First-principles data

We ran r2SCAN with HSE06 band edges on a Sn self-interstitial in tetragonal BeSnP2 (I-42d) (under the most favorable growth conditions for the defect) and found that its defect formation energy at the valence band maximum (q = +1) is 4.27 eV and its defect formation energy at the valence band maximum (q = 0) is 4.40 eV.

We ran r2SCAN with HSE06 band edges on a Cl atom occupying an O lattice site in trigonal CsTa3O6(SeO3)2 (P-3m1) (most favourable growth environment for this defect, position 6i, (x, y, z) = (0.49, 0.51, 0.82)) and found that its defect formation energy at the valence band maximum (q = +1) is -1.22 eV, its defect formation energy at the valence band maximum (q = 0) is 1.97 eV and its defect formation energy at the valence band maximum (q = -1) is 5.14 eV.

When a Cl atom occupying a S lattice site in orthorhombic CuNbS3 (Pnma) (Wyckoff 4c, x = 0.42, y = 0.25, z = 0.1, in the chemical potential limit that most favors the defect) is calculated with r2SCAN with HSE06 band edges (remark: further charges may be stable), the defect formation energy at the valence band maximum (q = +1) is -0.25 eV.

When a Si atom occupying an Al lattice site in defect chalcopyrite ZnAl2Te4 (Wyckoff 2c, x = 0, y = 0.5, z = 0.25, in the chemical potential limit that most favors the defect) is calculated with r2SCAN+rVV10 with HSE06 band edges, the defect formation energy at the valence band maximum (q = +1) is -0.42 eV and the defect formation energy at the valence band maximum (q = -1) is 3.08 eV.

We ran r2SCAN with HSE06 band edges on an Al atom occupying a Si lattice site in tetragonal BeCdSi2P4 (I-4) (2b (0 0 0.5), allowed μi giving the lowest defect E_form) and found that its defect formation energy at the valence band maximum (q = 0) is 0.97 eV and its defect formation energy at the valence band maximum (q = -1) is 1.13 eV.

When an Al atom occupying a Si lattice site in tetragonal Be2SnSiAs4 (I-4) (under the most favorable growth conditions for the defect) is calculated with r2SCAN with HSE06 band edges, the defect formation energy at the valence band maximum (q = 0) is 0.44 eV and the defect formation energy at the valence band maximum (q = -1) is 0.47 eV.

We ran r2SCAN with HSE06 band edges on interstitial Rb in RbIn5S8 (C2/m) (in the growth that favours it most) and found that its defect formation energy at the valence band maximum (q = +1) is 0.80 eV, its defect formation energy at the valence band maximum (q = 0) is 3.13 eV and its defect formation energy at the valence band maximum (q = -1) is 5.96 eV.

When Zn vacancy in ZnSn2O5 (Cmcm) (in the growth that favours it most) is calculated with r2SCAN with HSE06 band edges (remark: further charges may be stable), the defect formation energy at the valence band maximum (q = +2) is 2.73 eV, the defect formation energy at the valence band maximum (q = 0) is 3.40 eV, the defect formation energy at the valence band maximum (q = -1) is 4.82 eV and the defect formation energy at the valence band maximum (q = -2) is 6.57 eV.